Calculated properties

Crystal & Space group & Functional & min. Pb–1NN distance [Å] & Maximum first-shell Pb–neighbour separation r$_{max}$ [Å] \\
\hline
Pb4Cd2Te5Se & C2/m & r²SCAN & 3.035 & 3.352 \\